Calculations on CaCoRuB2 (space group I-4m2) with r2SCAN meta-GGA yield an E_above_hull of 18 meV/atom, a cohesive energy E_c of 5.46 eV/atom, a Fermi-level density of states of 0.53 per eV per atom, a γ_bare of 6.30 mJ/(mol K²) and a ρ_calc of 5.25 g cm⁻³.

With r2SCAN meta-GGA, we obtain for SrPd3Al5 (space group Cmcm) an E_above_hull of 29 meV/atom, a cohesive energy E_c of 4.28 eV/atom, a Fermi-level density of states of 0.37 per eV per atom, a γ_bare of 7.83 mJ/(mol K²) and a ρ_calc of 5.31 g cm⁻³.